crystal, symmetry, theory, result
GaAl₃P₄, Amm2, DFT (PBEsol), unit cell volume 342.5 Å³; number of formula units Z 2
PdPS, Pbcn, HSE06+D3, unit cell volume 414.0 Å³; number of atoms in the cell 24
Zn₂MgSb₂, P3̄m1, HSE06 hybrid DFT, unit cell volume (5 atoms) 118.2 Å³
ordered Zn₀.₅Hg₀.₅Se₀.₂₅Te₀.₇₅, P3m1, DFT (PBEsol), unit cell volume 238.1 Å³; number of atoms in the cell 8; volume per atom 29.76 Å³
Sn₂Pd₂Eu, P4/nmm, r2SCAN meta-GGA, unit cell volume (Z = 2) 226.8 Å³; volume per atom 22.68 Å³
Ca₃SbAs, R3̄, r2SCAN meta-GGA, "unit cell volume (hexagonal axes, Z = 6) 1024 Å³"
InTl₃K₂Br₆, C2, r2SCAN meta-GGA, unit cell volume 883.2 Å³; number of formula units Z 2
TiHfMgO₅, Cmc2₁, DFT (PBEsol), unit cell volume 390.2 Å³; number of atoms in the cell 32
Al₈Pd₇Ag, Cm, PET-OMat-S (machine-learned potential), unit cell volume (Z = 2) 507.9 Å³
ordered Ge₀.₅Si₂.₅N₄, F4̄3m, GAM, unit cell volume 480.1 Å³; number of atoms in the cell 56
SnNa₂GeCl₆, R3, r2SCAN meta-GGA, unit cell volume (hexagonal axes) 906.7 Å³; number of formula units Z 3; volume per atom 30.22 Å³
diaspore (AlO₂H), -, r²SCAN+rVV10, unit cell volume 116.8 Å³; number of atoms in the cell 16; volume per atom 7.300 Å³
ordered Ba₀.₅Ca₀.₅ZrO₃, Amm2, DFT (PBE), unit cell volume 294.0 Å³; number of atoms in the cell 20; volume per atom 14.70 Å³
AgV₅, P2/m, HSE06 hybrid DFT, unit cell volume (Z = 1) 82.44 Å³
HfCoP, Pnma, CHGNet 0.3.0 (machine-learned potential), unit cell volume 163.9 Å³; number of formula units Z 4
MoW₃S₂Se₆, P3m1, PBE+D3(BJ), unit cell volume 230.1 Å³; number of formula units Z 1; volume per atom 19.17 Å³